DFT results

Task: estimate the DFT (PBEsol) result for monoclinic SmMnCoSiC in C2/m, monoclinic.
Answer: rigidity modulus 98 GPa and Young modulus 248 GPa

Task: estimate the DFT (PBE) result for rhombohedral GdCuO2 in R-3m, rhombohedral.
Answer: rigidity modulus 32 GPa and Young modulus 88 GPa

Q: What does DFT (r2SCAN) give for hexagonal La2AgPaO6 in P63/mmc, hexagonal?
A: The rigidity modulus is 32.8 GPa and the Young modulus is 91 GPa.

Q: What does r2SCAN+rVV10 give for HgAu2SnSe4 in I-4?
A: The rigidity modulus is 7.3 GPa and the Young modulus is 19.9 GPa.

Task: estimate the r2SCAN+rVV10 result for PbBiO2I in I4mm.
Answer: rigidity modulus 29 GPa and Young modulus 72 GPa

Task: estimate the DFT (PBE) result for orthorhombic Ti3RhB4 in Pmmm, orthorhombic.
Answer: rigidity modulus 184.2 GPa

Task: estimate the DFT (r2SCAN) result for rhombohedral Sc3Al2N4 in R-3m, rhombohedral.
Answer: rigidity modulus 92 GPa and Young modulus 235 GPa

Q: What does DFT (r2SCAN) give for Y2AsO2 in P-3m1?
A: The rigidity modulus is 31 GPa and the Young modulus is 86 GPa.